Calculated properties

Q: What does DFT (r2SCAN) give for orthorhombic Zr-Rh-Ir compound Zr2Rh5Ir (space group Pbam, #55)?
A: The heat of formation is -0.75 eV per atom.